With PET-OMAD-S (machine-learned potential), we obtain for intermetallic TiCu5 in No. 216 a volume of the conventional unit cell (Z = 4) of 295.5 Å³ and a volume per atom of 12.31 Å³.
With PBEsol, we obtain for RbAu3O2 in P-3m1 a volume of the conventional unit cell (6 atoms) of 141.5 Å³.
Calculations on NbTe2 (niobium ditelluride) in No. 160 with vdW-DF3-opt2 yield a volume of the conventional unit cell (hexagonal axes, Z = 3) of 239.4 Å³.
With r2SCAN+U+rVV10, we obtain for spinel zinc gallate a volume of the conventional unit cell of 573.4 Å³ and a number of formula units Z of 8.